Computed values

[r2SCAN] RuS2 (Pnnm): energy separation between the two highest valence bands = 0.00 eV
[r²SCAN+rVV10] C8H7F3O6PbS (P-1, no. 2): energy separation between the two highest valence bands = 0.17 eV